According to r²SCAN, GdZr7O15F (Cm) has a mass density of 6.22 g/cm³, a signed distance to the hull of all other phases (positive above) of 58 meV atom⁻¹ and a cohesive energy (E_coh) of 7.35 eV/atom.
At the r2SCAN+rVV10 level, BiAg2Rb4As (Amm2, No. 38) shows an electron density-of-states effective mass of 0.26 m0, a Nc at 300 K of 3.3e+18 cm^-3, an energy separation between the two lowest conduction bands of 0.14 eV, an effective mass (holes) of 3.4 m0, a hole density-of-states effective mass of 7.7 m0 and a VB effective density of states at 300 K of 5.3e+20 cm^-3.
At the r2SCAN + SOC level, NiY6Br10 (P-1, No. 2) (remark: The undoped crystal's own electrons and holes change the coefficient by 10 μV/K or more up to 10¹⁹ per cm³ at 600 K and up to 10²⁰ at 900 K, and the second set's often at heavier doping and lower temperature too. Those values, of which some even have their sign reversed, hang on the gap, and on giving electrons and holes the same relaxation time. r2SCAN usually makes a gap too narrow. HSE06 gives these bands a gap of 0.86 eV) shows an intrinsic thermopower along the third most conductive direction at 300 K of -366 uV/K, an intrinsic thermopower along the third most conductive direction at 600 K of -310 uV/K and an intrinsic thermopower along the third most conductive direction at 900 K of -255 uV/K.
At the r²SCAN level, TiAlN2 (P4/mmm, No. 123) shows an imaginary part of the interband dielectric function at 0.5 eV of 4.3, an imaginary part of the interband dielectric function at 0.75 eV of 2.5, an imaginary part of the interband dielectric function at 1 eV of 0.89, an imaginary part of the interband dielectric function at 1.25 eV of 0.52, an imaginary part of the interband dielectric function at 1.5 eV of 0.41 and an imaginary part of the interband dielectric function at 2 eV of 0.24.
At the HSE level, Al4N3P (Pmm2, No. 25) shows a formation energy from the elements of -1.08 eV/atom.
According to r2SCAN+U, Rb4CuCd3F12 (I4/mmm) has a number of 2p electrons per fluorine atom in filled states of 5.8 and a DOS-weighted average of E − E_VBM over occupied F 2p states of -2.88 eV.
At the r²SCAN level, Ga2PdY2 (C2/m, No. 12) shows a volume-normalised absorption cross-section of a small spherical particle in water over 400–700 nm of 25 μm²/μm³ and a volume-normalised absorption cross-section of a small spherical particle in water over 700–1350 nm of 5.7 μm²/μm³.
According to r²SCAN, IrHgCl6 (C2, No. 5) has a mean local plus induced spin moment per Ir atom of 0.98 μ_B.
According to HSE06+BSE, GeF4 (I-43m, No. 217) (P = 2 GPa) has a lowest direct exciton binding energy of 3.071 eV, a first bright exciton energy EX of 5.792 eV and a BSE refractive index at 589 nm of 1.464.
At the optB88-vdW level, ZnPd3Sr2Ge4 (P-4m2, No. 115) shows a formation energy from the elements of -0.64 eV/atom.
At the r2SCAN+rVV10 level, HfP (Fm-3m, No. 225) shows a mass density of 9.83 g/cm³, a cohesive energy (E_coh) of 6.50 eV/atom and a N(EF) of 0.398 per eV per atom. In the lab, HfP (hexagonal, P63/mmc) shows a density of 9.78 g/cm³ (theoretical (X-ray) density).
At the HSE level, the (001) facet of MnOHCl (Pnma, No. 62) (H termination above Cl, from the bulk band edges) shows a surface ionization energy of 6.23 eV.
According to r2SCAN+rVV10, BaC2S2O6F6 (C2/c) has an energy barrier for interlayer sliding of 3.43 meV/Å² and an interlayer sliding barrier (at the harder gap if there are two) of 3.43 meV/Å².
According to HSE06 + SOC, p-type conduction in InBiS2 (C2/m, No. 12) has a maximum S²σ/τ at 300 K of 1.8 ×10¹⁰ W/(m K² s), a maximum S²σ/τ at 600 K of 5.2 ×10¹⁰ W/(m K² s) and a maximum S²σ/τ at 900 K of 8.2 ×10¹⁰ W/(m K² s).
According to r²SCAN, In2Ag (Cmmm, No. 65) has a mean atoms-in-molecules (AIM) basin volume for Ag of 20.3 Å3 and a mean atoms-in-molecules (AIM) basin volume for In of 23.6 Å3.
At the r2SCAN+rVV10 level, ZnY8Te4Se3 (R-3m, No. 166) shows a number of 5p electrons per tellurium atom in filled states of 4.6, a normalized first moment of the occupied Te 5p projected density of states about EF of -4.15 eV, a number of 4p electrons per selenium atom in filled states of 4.6 and a normalized first moment of the occupied Se 4p projected density of states about EF of -5.10 eV.
According to BEEF-vdW, RhFe2Mn (I4/mmm, No. 139) (remark: doubtful: it relaxed to a cell whose proportions differ from the given one's by over 8%) has a V/N of 13.3 Å³/atom.
At the r2SCAN+rVV10 level, Bi2TiY6 (P-62m, No. 189) shows a magnitude of e²qQ/h at the Bi site of 17.6 MHz and a maximum bismuth nuclear quadrupole resonance (NQR) frequency of 2.93 MHz.
At the r2SCAN+rVV10 level, Ti6O (0001)/SiO2 (101) (I-42d) shows a shortest interatomic distance across the interface of 2.08 Å.
According to HSE, CsScH2P2O8 (P21/c) has a calculated E_gap of 7.13 eV.
At the r²SCAN level, AlY4LiSi2 (C2/m, No. 12) shows a mean formation energy of a set of vacancies of 1.20 eV.
According to r²SCAN, AmB4O7 (Pmn2_1, No. 31) has a μ_0M_s of 0.80 T.
According to r2SCAN with HSE06 band edges, a CaSi/Si (001) stack, with interfacial Ti (remark: this method failed its lab check) has an n-type SBH of 0.57 eV and a p-type SBH of 0.54 eV.
At the r2SCAN+rVV10 shifted to the HSE06 gap level, CsAgCu2I4 (I222) shows an E_onset (direct absorption, α = 1/μm) of 3.93 eV, a calculated absorption onset relative to the band gap of 0.33 eV, an E_onset (direct absorption, α = 10/μm) of 4.05 eV, a direct-transition absorption coefficient α(589 nm) of 0.00 per μm and an ideal solar cell efficiency for a 0.5 μm thick absorber with direct absorption only of 0.1 %.
According to r2SCAN+rVV10, rhombohedral Ga2O3 (0001)/LaBO3 (100) has an ideal work of separation of 1.73 J/m², a shortest interatomic distance across the interface of 1.92 Å and an interfacial dipole shift of 0.47 eV.
According to r2SCAN+rVV10, the (001) facet of Ga7BiP8Se32 (I222, No. 23) has a surface energy of 0.17 J/m².
According to r2SCAN+rVV10 with HSE06 band edges, YFeO3 (100) covered by YAlO3 (100) has a valence band discontinuity ΔEv (positive if higher in the film) of -0.835 eV and a conduction band discontinuity ΔEc (positive if higher in the film) of 2.89 eV.
At the r²SCAN level, CrFe16CoMg6O31N (P1, No. 1) shows a maximum local magnetic moment of 3.91 μ_B, a μ_0M_s of 0.98 T and a FM stabilisation energy against the most favourable competing order of -184 meV per magnetic atom.
According to r2SCAN+rVV10, I-4 ZnAl2Se4(100) on R-3m Ba3As2O8(01-15) has an ideal work of separation of 0.47 J/m², a shortest interatomic distance across the interface of 1.79 Å and an interfacial dipole shift of 0.73 eV.
At the r2SCAN+U level, V4CsSe8O24Cl (I4, No. 79) shows a VB effective density of states at 300 K of 4.9e+20 cm^-3, a spacing between the uppermost valence band and the next one of like spin of 0.00 eV and a ΔE to VB top of opposite spin of 1.30 eV.
At the r²SCAN level, Ta2Sr3O2N4 (I4/mmm, No. 139) shows a real dielectric function ε1(633 nm) of 7.1 and an imaginary dielectric function ε2(633 nm) of 2.6.
According to r²SCAN, NiPdCo3Fe5 (P4mm, No. 99) (remark: doubtful: it relaxed to a cell whose proportions differ from the given one's by over 8%) has a V/N of 12.0 Å³/atom.